Compound; Space group; Functional; Remark; Result
Ge1 Ho1 Pd1; Imm2; r2SCAN meta-GGA; -; cell volume (36 atoms) 687.2 Å³
Cd2 Eu1 P2; P-3m1; DFT-LDA; -; "unit-cell volume 106.1 Å³; number of formula units Z 1"
Cr3PdB3; Cmcm; r2SCAN meta-GGA; -; "conventional cell volume 281.4 Å³; number of atoms in the cell 28"
tetragonal MnCuAs; -; r2SCAN meta-GGA; -; "cell volume 90.66 Å³; number of atoms in the cell 6"
CaRhIrP2; P3221; r2SCAN meta-GGA; -; "cell volume 265.8 Å³; number of atoms in the cell 15"
Al1 Cl8 Pa1; I-4; r2SCAN meta-GGA; -; unit cell volume (Z = 2) 586.2 Å³
F6 Hg1 Tc1; C2/m; r2SCAN+D3(BJ); doubtful: two programs disagree under rev-vdW-DF2; unit-cell volume (Z = 2) 229.8 Å³
Ta3BiN4O4; Cm; r2SCAN meta-GGA; -; unit-cell volume (24 atoms) 341.8 Å³
Ca3InN; Pm-3m; HSE06 hybrid DFT; -; "volume of the unit cell 120.6 Å³; number of atoms in the cell 5"
η-AuSn4; Ccce; MACE-MPA-0 (machine-learned potential); -; volume of the conventional unit cell (Z = 4) 524.1 Å³
Re2WTaTe8; Pm; optB88-vdW; -; cell volume V (Z = 1) 329.0 Å³
H1 Na1 O1; Pbcm; SevenNet-l3i5 (machine-learned potential); -; conventional cell volume (12 atoms) 121.4 Å³
Fe4 Ir1 Ti1; F-43m; DFT (PBEsol); -; cell volume V (24 atoms) 284.8 Å³
Al2 Hg1 Pt5; Cmmm; PET-OMAD-S (machine-learned potential); -; cell volume V (Z = 2) 242.3 Å³
Al6 Nb4 Si3 Zn3; Pmm2; DFT (PBE); -; "unit-cell volume (16 atoms) 247.6 Å³; volume per atom 15.47 Å³"
B2 PdCu; Pm-3m; EAM (force field); -; cell volume V (Z = 1) 27.31 Å³
In1 Rh2 Sn1; P4/mmm; BEEF-vdW; -; "cell volume V 70.00 Å³; number of atoms in the cell 4; volume per atom 17.50 Å³"
K1 La1 Po2; P63/mmc; vdW-DF-C09; -; volume of the conventional unit cell (Z = 2) 318.9 Å³
Ag1 Au1 Mg2; P4/mmm; r2SCAN meta-GGA; -; "cell volume V 71.04 Å³; number of formula units Z 1"
B10 Ba2 O17; P-1; RPBE; it relaxed far from the starting structure; "unit cell volume 683.2 Å³; number of atoms in the cell 58"
Cl1 Cu4 N1; P-43m; SevenNet-l3i5 (machine-learned potential); -; "unit cell volume (Z = 1) 98.30 Å³; volume per atom 16.38 Å³"
Ag1 Al1 Te2; I-42d; BEEF-vdW; -; "volume of the unit cell 515.0 Å³; number of atoms in the cell 16; volume per atom 32.19 Å³"
Ba5 Tl3; P63/mcm; r2SCAN meta-GGA; -; "volume of the unit cell 738.4 Å³; number of atoms in the cell 16"
Ba1 Bi2 Pd2; P21/m; r2SCAN+rVV10; -; "cell volume V (10 atoms) 260.3 Å³; volume per atom 26.03 Å³"